First-principles data

Formula	Symmetry	Functional	Remark	Net magnetic moment [μB per formula unit]
Cu2O	Pn-3m	r2SCAN+U	-	0.00
MnSe	Fm-3m	r²SCAN	not the ground state	5.00